Formula & Space group & Functional & Result \\
\hline
FeF$_4$ & P2$_1$/c, monoclinic & r2SCAN+U+rVV10 & Néel temperature 26 K; T$_{ord}$ (mean field) 84 K; paramagnetic Curie temperature θ$_p$ -123 K; magnon band width 11 meV; speed of the fastest magnons 3.6 km/s \\
delta-TaN & Fm$\bar{3}$m, cubic & r2SCAN with HSE06's edges & electron Schottky barrier at the interface with GaN(10$\bar{1}$0) from r2SCAN using HSE06 band edges 1.08 eV; Schottky barrier height for holes φ$_{Bp}$ at the GaN(10$\bar{1}$0) contact, calculated with r2SCAN and HSE06 band-edge positions 2.11 eV \\
KEuHgSe$_3$ & Cmcm, orthorhombic & r2SCAN+rVV10 & d$_{NN}$(Hg–Se) 2.60 Å; d$_{NN}$(Eu–Se) 2.96 Å; d$_{NN}$(K–Se) 3.29 Å \\
Nb$_4$NiInC$_2$ & P$\bar{6}$m2, hexagonal & r2SCAN & ε′(633 nm) 5.0; imaginary permittivity ε″ at 633 nm 23 \\